Calculated properties

When Y2GeTaN5 in Cmc21 is calculated with r2SCAN, the mass density is 7.66 g/cm3.
We ran PBEsol on Ta3FeNi in Cmme (2 + 2 superlattice) and found that its mass density is 14.67 g/cm3, its average nearest-neighbor distance ⟨dNN⟩ is 2.602 Å, its unit cell dimension a is 4.412 Å, its lattice parameter b is 15.24 Å, its c-axis lattice parameter is 8.851 Å and its mean Ni–neighbor distance (9 nearest neighbors) is 2.592 Å.
We ran r2SCAN on CsInO2 (cesium indium oxide) in P63/mmc and found that its mass density is 6.85 g/cm3, its energy relative to competing phases is 43 meV atom⁻¹ and its cohesion energy is 3.83 eV atom⁻¹.
When amorphous Ge–Sb–S (8 at.% Ge, 22 at.% Sb and 70 at.% S) is calculated with r2SCAN+rVV10 (remark: a learned potential made the glass), the ρ is 3.314 g/cm3, the elastic modulus is 15.452 GPa, the average atomic coordination is 2.440, the average bond length is 2.357 Å and the energy of formation ΔEf is -0.155 eV atom⁻¹.
We ran r2SCAN on intermetallic CoMo in Pm-3m (remark: not the ground state) and found that its mass density is 9.552 g/cm3, its average nearest-neighbor distance ⟨dNN⟩ is 2.596 Å, its unit cell dimension a is 2.997 Å and its Mo-site bond length averaged over the 8 nearest neighbours is 2.596 Å.
When In4As3P in Pmm2 is calculated with r2SCAN+rVV10, the mass density is 5.41 g/cm3, the energy relative to competing phases is 2 meV atom⁻¹ and the cohesion energy is 3.27 eV atom⁻¹.
We ran r2SCAN on intermetallic Ba2Sr2Pd3 in C2/m and found that its mass density is 5.46 g/cm3.
When Y3AsS3 in Pm-3m is calculated with r2SCAN, the mass density is 4.15 g/cm3, the energy relative to competing phases is 136 meV atom⁻¹ and the cohesion energy is 5.54 eV atom⁻¹.
When intermetallic CoSn3 in P21/m is calculated with r2SCAN, the mass density is 7.83 g/cm3.
When Y2Si4N7 in P1 is calculated with r2SCAN, the mass density is 4.06 g/cm3, the energy relative to competing phases is 60 meV atom⁻¹ and the cohesion energy is 6.10 eV atom⁻¹.
When Fe2Mo3O8 (iron molybdenum oxide) in Cmc21 is calculated with r2SCAN+U, the mass density is 5.98 g/cm3. In the lab, Fe2Mo3O8 (kamiokite, P63mc) shows a density of 6.02 g/cm³ (X-ray density from cell).
When intermetallic MnNi3Ga in Cmmm is calculated with r2SCAN, the mass density is 8.64 g/cm3, the energy relative to competing phases is 22 meV atom⁻¹, the cohesion energy is 4.31 eV atom⁻¹ and the total density of states (TDOS) at EF is 0.39 per eV per atom.
When ordered Mg0.5Cd0.5SiSb2 in I-4 is calculated with r2SCAN, the mass density is 4.67 g/cm3, the energy relative to competing phases is 78 meV atom⁻¹ and the cohesion energy is 2.84 eV atom⁻¹.
We ran r2SCAN+rVV10 on KCuZrS3 in Cmcm and found that its mass density is 3.80 g/cm3, its energy relative to competing phases is -72 meV atom⁻¹ and its cohesion energy is 4.88 eV atom⁻¹.
We ran r2SCAN on intermetallic Ca2CuIn in Pmmn and found that its mass density is 3.93 g/cm3, its energy relative to competing phases is 106 meV atom⁻¹, its cohesion energy is 2.88 eV atom⁻¹ and its total density of states (TDOS) at EF is 0.83 per eV per atom.
When PmAlO3 (promethium aluminum oxide) in P63/mmc is calculated with r2SCAN, the mass density is 5.77 g/cm3 and the energy relative to competing phases is 218 meV atom⁻¹.
We ran r2SCAN on Sc6Tl2O in Fm-3m and found that its mass density is 6.39 g/cm3, its energy relative to competing phases is 15 meV atom⁻¹, its cohesion energy is 4.43 eV atom⁻¹ and its total density of states (TDOS) at EF is 0.62 per eV per atom.
When eta-Sn4Au in Ccce is calculated with r2SCAN, the mass density is 8.75 g/cm3. When Sn4Au (η, PtSn4 type, Aea2) is measured, the density is 9.2 g/cm³.
We ran r2SCAN on Ti4PN2S in P-6m2 and found that its mass density is 4.836 g/cm3, its average nearest-neighbor distance ⟨dNN⟩ is 2.218 Å, its unit cell dimension a is 3.171 Å, its c-axis lattice parameter is 11.14 Å and its P-site bond length averaged over the 6 nearest neighbours is 2.501 Å.
We ran r2SCAN+rVV10 on amorphous Al76Hf18La6 oxide (remark: a learned potential made the glass) and found that its ρ is 4.846 g/cm3, its elastic modulus is 143.658 GPa, its average number of nearest neighbors per cation is 5.115, its average bond length is 1.943 Å and its energy of formation ΔEf is -3.361 eV atom⁻¹.
We ran r2SCAN on ZrTi3V8 in Cm and found that its mass density is 5.72 g/cm3.
We ran optB86b-vdW on BiAlO3 in Pbam and found that its mass density is 8.57 g/cm3 and its energy relative to competing phases is 26 meV atom⁻¹. Measurements on BiAlO3 (perovskite, R3c) find a density of 8.201 g/cm³ (from unit-cell volume).
When intermetallic Ru2Be17 in R-3m is calculated with r2SCAN, the mass density is 3.76 g/cm3, the energy relative to competing phases is 16 meV atom⁻¹, the cohesion energy is 4.25 eV atom⁻¹ and the total density of states (TDOS) at EF is 0.17 per eV per atom. In the lab, Ru2Be17 (phase not stated) shows a density of 3.54 g/cm³ (X-ray density).
We ran r2SCAN+rVV10 on amorphous Ge23As18Se41Te18 (remark: a learned potential made the glass) and found that its ρ is 4.63 g/cm3.
We ran r2SCAN on amorphous Fe62Co26Zr12 (remark: a learned potential made the glass; some cells are partly ordered) and found that its ρ is 7.78 g/cm3.
When Pb8Ti8O23 (lead titanium oxide) in Pm is calculated with r2SCAN+U, the mass density is 7.68 g/cm3 and the energy relative to competing phases is 69 meV atom⁻¹.
We ran r2SCAN+rVV10 on AuSbS3 in Pbcm and found that its mass density is 6.08 g/cm3, its energy relative to competing phases is 19 meV atom⁻¹ and its cohesion energy is 3.34 eV atom⁻¹.
We ran r2SCAN on B27 TiSi and found that its mass density is 4.28 g/cm3, its energy relative to competing phases is -45 meV atom⁻¹, its cohesion energy is 5.46 eV atom⁻¹ and its total density of states (TDOS) at EF is 0.24 per eV per atom. When it is measured, the density is 4.21 g/cm³ (X-ray).
When intermetallic TaZn2Tl in P4/mmm is calculated with r2SCAN, the mass density is 12.57 g/cm3, the average nearest-neighbor distance ⟨dNN⟩ is 2.876 Å, the unit cell dimension a is 4.120 Å, the c-axis lattice parameter is 4.014 Å and the mean Ta–neighbor distance (12 nearest neighbors) is 2.889 Å.
We ran r2SCAN on Al2Ir2NiCrZr2 in P-4m2 and found that its mass density is 9.75 g/cm3.
We ran r2SCAN on MgZrO3 (magnesium zirconium oxide) in R3c and found that its mass density is 4.73 g/cm3, its energy relative to competing phases is 48 meV atom⁻¹ and its cohesion energy is 6.57 eV atom⁻¹.
We ran r2SCAN on PrWN3 (praseodymium tungsten nitride) in R3c and found that its mass density is 9.50 g/cm3 and its energy relative to competing phases is -58 meV atom⁻¹.